First-principles data

We ran r2SCAN meta-GGA on Sc<sub>4</sub>SrO<sub>6</sub> (space group Cmcm) and found that its interband ε2 (0.5 eV) is 17, its interband ε2 (0.75 eV) is 7.4, its interband ε2 (1 eV) is 8.4, its interband ε2 (1.25 eV) is 7.2, its interband ε2 (1.5 eV) is 5.5 and its interband ε2 (2 eV) is 2.4.